Computed values

When AgRu2Y3 in P4/mmm, tetragonal is calculated with DFT (r2SCAN), the unscreened plasma energy of free electrons is 4.28 eV, the least unscreened plasma energy over polarisations is 3.56 eV, the lowest plasmon is 11.54 eV, the plasmonic quality −ε1/ε2 at 633 nm is 0.15, the sunlight absorbed by an opaque piece is 41 % and the daylight through a 10 nm film is 33 %.